Computed values

Formula, Theory, Remark, Vth change [V], Increase in stack thickness [Å], Excess energy per cation over the crystalline oxide [eV]
"amorphous SiO₂/largely crystalline HfO₂ stack with an Ce–Gd oxide layer, 50% Ce and 50% Gd", r²SCAN, a learned potential made the glass, -0.372, 2.835, 0.133
"amorphous SiO₂/largely crystalline HfO₂ stack with an Sr–Ti oxide layer, 50% Sr and 50% Ti", r²SCAN, a learned potential made the glass, -0.597, 2.476, -0.657
amorphous SiO2/largely crystalline HfO2 with an oxide layer of 75% Ti and 25% Ho, r²SCAN, a learned potential made the glass, -0.212, 2.461, 0.074
"amorphous SiO₂/largely crystalline HfO₂ stack with an Y–La oxide layer, 75% Y and 25% La", r²SCAN, a learned potential made the glass, -0.357, 2.643, -0.188